DFT-r2SCAN gives yttrium uranium plutonium nitride (YUPu2N4) (P2/m) a nearest-neighbour bond length d(U–N) of 2.29 Å, a nearest-neighbour bond length d(Y–N) of 2.42 Å and a nearest-neighbour bond length d(Pu–N) of 2.51 Å.
DFT-r2SCAN gives holmium tin germanide (HoSnGe) (Cmcm) a spectral position of the reflectivity minimum of 460 nm and a reflectivity at the dip of 48 %.
M06-SX predicts that Hf2Si (I4/mcm) has an electronic density of states near the Fermi level (within about 0.2 eV) of 0.164 states/eV per atom.
DFT-r2SCAN predicts that Mg8Pt4B (Fd-3m) has a single-crystal elastic constant C11 of 147 GPa, a single-crystal elastic constant C12 of 66.2 GPa and a single-crystal elastic constant C44 of 34.8 GPa.
r2SCAN with HSE06 band edges gives La on Tm's site in LaTmO3 (Pnma) (in the growth that favours it most) (remark: further charges may be stable) a formation energy in the -1 charge state with the Fermi level at the valence band maximum of 6.29 eV, a formation energy in the -2 charge state with the Fermi level at the valence band maximum of 11.81 eV, a formation energy in the -3 charge state with the Fermi level at the valence band maximum of 17.42 eV and a formation energy in the -4 charge state with the Fermi level at the valence band maximum of 23.23 eV.
DFT-r2SCAN gives the (100) surface of TiPt5Ga (P4/mmm) (ending in half a plane of TiPt2 over Pt3Ga) an electron work function of 5.0 eV.
DFT-r2SCAN gives Li2PbNpS4 (P2/m) a net magnetic moment μ of 0.0 Bohr magnetons per atom.
r2SCAN+rVV10 with HSE06 band edges gives Mg_Sn in magnesium cadmium tin arsenide (MgCdSn2As4) (I-4) (2b (0, 0, 0.5)) (remark: further charges may be stable) an unpaired electron count at charge 0 of 0.00, an unpaired electron count at charge -1 of 1 and an unpaired electron count at charge -2 of 0.00.
DFT-r2SCAN gives BaNiCuSi (P63mc) an electric field gradient Vzz at Ba of -22.1 ×10²¹ V/m², a barium electric field gradient (EFG) asymmetry parameter of 0.00, a magnitude of the Ba quadrupole coupling constant of 126 MHz, a Ba NQR frequency ν_NQR (highest line) of 63.1 MHz, an electric field gradient Vzz at Ni of 4.30 ×10²¹ V/m² and a nickel electric field gradient (EFG) asymmetry parameter of 0.00.
r2SCAN+rVV10 predicts that MgHg4Se5 (I-4) has a volume of 28 Å³ per atom.
DFT-r2SCAN gives the Ba-Ir-Au compound Ba8IrAu2 (C2/m) a free-carrier plasma frequency of 1.93 eV, an RMS Fermi velocity of 3.38 ×10⁵ m/s, a product of electrical resistivity ρ and carrier mean free path λ of 48.2 ×10⁻¹⁶ Ω m², a lowest plasma frequency ωp of 1.78 eV, a highest plasma frequency ωp in any direction of 2.13 eV and an electrical resistivity times electron mean free path (ρ·λ) for transport along the best axis of 38.6 ×10⁻¹⁶ Ω m².
DFT-r2SCAN predicts that BaAg2SiSeS3 (P1) has an averaged Ag self-IFC of 49 N/m, an averaged Ba self-IFC of 57 N/m, an averaged Si self-IFC of 281 N/m, an averaged Se self-IFC of 124 N/m and an averaged S self-IFC of 132 N/m.
DFT-r2SCAN gives Si(001)/ZrSi2(010) heterointerface with Sb atoms occupying Si sites (2D concentration of 1.69×10¹⁴ atoms per cm²) (remark: the contact is strongly strained; an idealized interface; this method failed its lab check) an energy change on moving the impurity from the main interface site to a substitutional site in the silicon interior of 0.63 eV, a ΔE (substituting for Si in Si atomic layer 7, with respect to the main interfacial site) of 0.60 eV, an E(Si site, 3rd atomic layer of Si) − E(main interface site) of 0.40 eV, a substitutional impurity energy in the second atomic plane of silicon, referenced to the principal interface site of 0.36 eV, an energy with respect to the main interfacial site when replacing Si in the first atomic layer of silicon of 0.48 eV and an energy change on moving the impurity from the main interface site to the Si site in the second atomic layer of ZrSi2 of 0.00 eV.
r2SCAN+rVV10 gives glassy SiO2-La2O3-BaO-K2O (molar ratio 82:6:8.7:3.3) (remark: a learned potential made the glass; this method failed its lab check; its conductivities tend to be low) a harmonic (Allen-Feldman) thermal conductivity at 600 K of 0.823 W m⁻¹ K⁻¹.
DFT-HSE06 gives lead zirconium titanium oxide (Pb5Zr3Ti2O15) (Cmm2) a calculated band-gap energy of 3.4 eV.
DFT-HSE06 gives O_Si in hexagonal CrSi2 (site fraction 1/18) a substitutional energy of 2.1 eV.